Simulation summary

r2SCAN meta-GGA run on Dy₃Hg₂ZnSn₂ (space group Cmcm, #63) finished: formation energy = -0.61 eV/atom
r2SCAN meta-GGA run on V5Al (space group P-3m1) finished: formation energy = -0.17 eV/atom
DFT (PBEsol) run on VWN₂ (space group Imm2, #44) finished: formation energy = -0.93 eV/atom
r2SCAN meta-GGA run on Mg3SiSe4Br2 (space group Pnma) finished: formation energy = -1.27 eV/atom
r2SCAN meta-GGA run on BaAl₂Si₂ (space group Cmcm, #63) finished: formation energy = -0.30 eV/atom
r2SCAN+rVV10 run on Bi2Te3 (space group P-3m1) finished: formation energy = -0.27 eV/atom [measured: Bi2Te3 (R-3m): formation enthalpy -77.4 kJ/mol (298 K)]
r2SCAN+rVV10 run on K₂SiAs₂ (space group Ibam, #72) finished: formation energy = -0.58 eV/atom
DFT (PBE) run on La3Mg4Ag2 (space group P-62m) finished: formation energy = -0.20 eV/atom
DFT (PBE) run on TaSbS₂ (space group P-6m2, #187) finished: formation energy = -0.75 eV/atom
r2SCAN+rVV10 run on Li₄InI₅ (space group I4/m, #87) finished: formation energy = -1.14 eV/atom
r2SCAN meta-GGA run on Ce3Au4Si4 (space group Immm) finished: formation energy = -0.79 eV/atom
r2SCAN+rVV10 run on LiHg₂InTe₄ (space group I-42m, #121) finished: formation energy = -0.45 eV/atom